Computed values

C11H11Cl4N3OPd [P-1]; r2SCAN+rVV10; average QTAIM charge of Pd 0.66 e; average QTAIM charge of C 0.37 e; average QTAIM charge of O -1.19 e; average QTAIM charge of N -1.35 e; average QTAIM charge of H 0.25 e; average QTAIM charge of Cl -0.56 e